{"formula": "orthorhombic zinc germanate", "sg": "No. 74", "xc": "HSE06", "total magnetic moment [μB per formula unit]": 0.00}